Computed values

rev-vdW-DF2 run on monoclinic In2Ga2S3Se in Cm finished: cell volume = 400.6 Å³, number of formula units Z = 2
r²SCAN+rVV10 run on monoclinic NaS2F2 in C2/m finished: conventional cell volume (10 atoms) = 158.3 Å³, volume per atom = 15.83 Å³
optB88-vdW run on rhombohedral Sn2SSe in R-3m finished: unit cell volume (hexagonal axes) = 323.6 Å³, number of formula units Z = 3
DFT-PBEsol run on gallium antimonide-I finished: cell volume (8 atoms) = 228.4 Å³
MACE-MPA-0 (machine-learned potential) run on monoclinic Ba2TlNbO6 in C2/m finished: unit cell volume (Z = 2) = 313.5 Å³
DFT-PBEsol run on trigonal PbSn2Se3 in P-3m1 finished: cell volume = 161.8 Å³, number of formula units Z = 1
DFT-HSE06 run on monoclinic MgVS2 in C2/m finished: unit cell volume (8 atoms) = 135.2 Å³
DFT-r2SCAN run on orthorhombic NbV4B6 in Cmmm finished: volume of the conventional unit cell (Z = 2) = 199.8 Å³
DFT-PBE run on cubic aluminum antimonide (AlSb) in Pa-3 finished: unit-cell volume = 437.6 Å³, number of atoms in the cell = 16
DFT-r2SCAN run on La3MgAl2 in P4/mmm finished: conventional cell volume = 174.2 Å³, number of formula units Z = 1
DFT (LDA) run on NbWCN in Cm finished: unit cell volume = 82.62 Å³, number of atoms in the cell = 8
DFT-HSE06 run on monoclinic Tl4CdNb2O8 in C2/m finished: cell volume = 1987 Å³, number of formula units Z = 6, volume per atom = 22.08 Å³